Computed values

At the LDA level, PtVMoS6 (Cm) (at 2 GPa) shows an average DOS within approximately ±0.2 eV of the Fermi level of 0.334 states/eV per atom.
According to r2SCAN, Lu₃BiO₃ (C2/m) (at 300 K) has a κ_L of 1.3 W m⁻¹ K⁻¹, an isotopically pure lattice thermal conductivity of 1.3 W m⁻¹ K⁻¹, a lattice thermal conductivity of a polycrystal with 100 nm grains of 1.1 W m⁻¹ K⁻¹, a thermal diffusivity of the lattice of 0.63 mm²/s, a ρc_v of 2.05 MJ/(m³ K) and a heat-capacity-weighted anharmonic phonon linewidth as a percentage of frequency of 6.9.
According to PBEsol, cubic BaMoO₃ (-3% uniaxial strain along [111], other dimensions held) has a frequency of the lowest Γ-point optical mode (negative values denote imaginary frequencies) of 142.0 cm-1.
According to rev-vdW-DF2, ScHfTi₂Sb₂ (I4mm) has an average DOS within approximately ±0.4 eV of the Fermi level of 0.847 states/eV per atom.